Computed values

Fe3CrV2(PO4)6 (P1); r2SCAN+U; valence band edge splitting ΔEv between spin channels 0.33 eV; absolute difference between majority- and minority-spin CBM energies 0.11 eV
CuScZrSe4 (Imma); HSE06 + SOC; c-axis Seebeck coefficient αc (undoped, T = 300 K) -97 μV/K; c-axis Seebeck coefficient αc (undoped, T = 600 K) -1 μV/K; c-axis Seebeck coefficient αc (undoped, T = 900 K) 45 μV/K
C20H10F8O4 (P-1); r2SCAN+rVV10; mh* (8° from a) 1.8 m₀; hole effective mass at 9° from the normal to the ac plane 3.0 m₀
K6PbGeSe6 (Cm); r2SCAN; crystal density 3.490 g/cc; mean NN distance 2.837 angstrom; a-axis lattice constant 9.235 angstrom; b 13.12 angstrom; lattice parameter c 8.689 angstrom; cell angle beta (conventional cell) 116.7 deg
ordered Cd0.4Zn0.6S0.4Te0.6 (R3m); DD-RSH-CAM; calculated direct band gap 1.207 eV
C12H8B2I2 (C2/m); r2SCAN+rVV10; abs(CQ) for I 949 MHz; maximum iodine nuclear quadrupole resonance (NQR) frequency 272 MHz
TaMo6 (Fmmm); HISS (remark: doubtful); E − E(I4/mmm) 71.26 meV atom⁻¹
Fe3NiPd4Al8 (Pm-3m); r2SCAN+rVV10; net magnetization 0.08 μB/atom
Ti2Ni9Ge (P4/mmm); r2SCAN; EFG tensor eigenvalue Vzz for Ti 0.41 ×10²¹ V/m²; quadrupole asymmetry parameter for titanium 0.00; abs(CQ) for Ti 2.46 MHz; maximum titanium nuclear quadrupole resonance (NQR) frequency 0.526 MHz; EFG tensor eigenvalue Vzz for Ge 0.64 ×10²¹ V/m²; quadrupole asymmetry parameter for germanium 0.00
(NH4)2MoCl6 (C2/m); r2SCAN+U+rVV10; electron m* (∥ b) 1.1 m₀; effective electron mass in the c direction 1.1 m₀
Ag3(AsF6)F6 (P-1); HSE06; largest sphere-integrated Ag moment magnitude 0.58 μ_B
NbRu6Al5 (Cmmm); r2SCAN; EFG tensor eigenvalue Vzz for Nb 0.27 ×10²¹ V/m²; quadrupole asymmetry parameter for niobium 0.88; abs(CQ) for Nb 2.08 MHz; maximum niobium nuclear quadrupole resonance (NQR) frequency 0.324 MHz
La2NiGa3 (Cm); r2SCAN; bare Drude plasma energy 2.95 eV; smallest principal value of unscreened ħω_p 2.79 eV; lowest plasmon energy ħω_pl 13.12 eV; solar absorptance of an opaque sample 44 %; visible light transmittance of a 10 nm film 20 %; spectral width of the hyperbolic regime 0.00 eV
Rb2NaCa4CuI12 (C2/m); r2SCAN; compression modulus 13 GPa
MgCd3Te4 (Amm2); r2SCAN+rVV10; m*_DOS (electrons) 0.12 m₀; conduction band effective density of states Nc at room temperature 1.1e+18 cm^-3; energy separation between the two lowest conduction bands 0.70 eV; valence-band hole effective mass 0.67 m₀; density of states effective mass of holes 1.5 m₀; 300 K effective density of valence-band states NV 4.4e+19 cm^-3
La4Mn3O12 (P21/c); HSE06; calculated minimum direct band gap 3.58 eV
AgNiTe2 (R-3m); r2SCAN; Ni local moment 0.49 μ_B
BSF (P-3m1); HSE06; calculated minimum direct band gap 5.78 eV
La3Ru2B2N3 (I4/mmm); r2SCAN; nearest-neighbour B–N distance 1.47 angstrom; nearest-neighbour Ru–B distance 2.26 angstrom; nearest-neighbour La–N distance 2.53 angstrom
CsInF3 (Fm-3m); r2SCAN; crystal density 4.89 g/cc; E_hull (compound itself excluded from the hull) 43 meV atom⁻¹; cohesive energy 3.87 eV atom⁻¹
Cu2ZnGeTe4 (I-42m); r2SCAN+rVV10; mean atomic volume 26.8 Å^3/atom
amorphous InZnGaOx (In:Zn:Ga = 55:39:6); r2SCAN+rVV10 (remark: a learned potential made the glass); mass per unit volume 6.303 g/cc; Young's modulus 102.451 GPa; average coordination number of the cations 4.941; average distance between bonded atoms 2.088 angstrom; E_form -1.699 eV atom⁻¹
ordered VW0.5Mo0.5 (Fm-3m), lattice parameters set to Ta2WMo values; HSE06 (remark: without LO-TO splitting); highest optical phonon frequency at Γ 221 cm⁻¹
Ca2YRh9 (R-3m); r2SCAN; EFG tensor eigenvalue Vzz for Ca 0.42 ×10²¹ V/m²; quadrupole asymmetry parameter for calcium 0.00; abs(CQ) for Ca 0.414 MHz; maximum calcium nuclear quadrupole resonance (NQR) frequency 0.089 MHz; EFG tensor eigenvalue Vzz for Y 7.23 ×10²¹ V/m²; quadrupole asymmetry parameter for yttrium 0.00